Computed values

Cs₂CdZrSe₄ (space group Fddd); r2SCAN; unit cell volume (Z = 8): 3557 Å³
La₃CoAl₃Si₂ (space group P6̄2m); PBEsol; volume of the conventional unit cell: 187.4 Å³; number of atoms in the cell: 9